First-principles data

Q: What does DFT (r2SCAN) give for NaPd3Si2 (space group Imm2)?
A: The unit cell volume is 391.7 Å³ and the number of formula units Z is 4.

Q: What does rVV10 give for Re2MoS5Te (space group P3m1)?
A: The unit cell volume is 175.9 Å³ and the number of formula units Z is 1.

Q: What does MACE-MPA-0 (machine-learned potential) give for Zr7NiSi8 (space group Pm)?
A: The unit cell volume is 275.5 Å³ and the number of formula units Z is 1.

Task: estimate the WC result for InScO3 (space group P3m1).
Answer: unit cell volume (Z = 1) 58.20 Å³ and volume per atom 11.64 Å³

Task: estimate the r²SCAN+U result for tetragonal MnV2O4 (space group I41/a).
Answer: unit cell volume 310.5 Å³, number of atoms in the cell 28 and volume per atom 11.09 Å³

Q: What does DFT (r2SCAN) give for YB12 (space group Fm-3m)?
A: The unit cell volume is 420.2 Å³ and the number of formula units Z is 4.

Q: What does DFT-PBEsol give for B2 AuCd (space group Pm-3m)?
A: The unit cell volume is 36.59 Å³, the number of formula units Z is 1 and the volume per atom is 18.29 Å³.

Task: estimate the DFT-PBEsol result for anti-CdI2-type Ag2O.
Answer: unit cell volume (3 atoms) 41.02 Å³

Q: What does r²SCAN+rVV10 give for K2U2HfSe6 (space group C2/m)?
A: The unit cell volume is 675.2 Å³ and the number of atoms in the cell is 22.

Task: estimate the DFT (r2SCAN) result for Mo4Ru6CoNi (space group Cm).
Answer: unit cell volume (24 atoms) 329.4 Å³

Q: What does r²SCAN+rVV10 give for In3Te2Se2 (space group P-3m1)?
A: The unit cell volume (Z = 2) is 441.8 Å³ and the volume per atom is 31.56 Å³.

Q: What does r²SCAN+rVV10 give for HgCr2O7 (space group P32)?
A: The unit cell volume is 411.0 Å³ and the number of formula units Z is 3.